{"compound": "ordered Mg0.6Hg0.4Se", "space_group": "Imm2", "system": "temperature: 300", "method": "Boltzmann equation in the hybrid HSE06", "max/min LTC anisotropy at 300 K (DFT-HSE06 + BTE)": 1.90, "average phonon linewidth-to-frequency ratio at 300 K from the Boltzmann transport equation with HSE06 [%]": 2.80, "relative weight of the Wigner coherence term in κ_lat at 300 K (BTE with the HSE06 hybrid functional) [%]": 7.00}